DFT results

[r2SCAN+rVV10] Na₂LaAcTe₄ [P2/m]: La 5d orbital occupancy per atom = 1.8, La 4f orbital occupancy per atom = 0.2, normalized first moment of the occupied La 4f projected density of states about the VBM = -0.76 eV, Ac 6d orbital occupancy per atom = 1.9, Ac 5f orbital occupancy per atom = 0.4, normalized first moment of the occupied Ac 5f projected density of states about the VBM = -1.96 eV